Computed values

Q: What does r2SCAN give for Ni₄Zn₃Ge (Im3̄m, no. 229)?
A: The CIELAB a* − b* is -21.

Q: What does PBEsol give for BaPt₂Cd₂ (I4/mmm, no. 139) (wavelength: 633, thickness: 10)?
A: The CIELAB a* − b* is 0.00.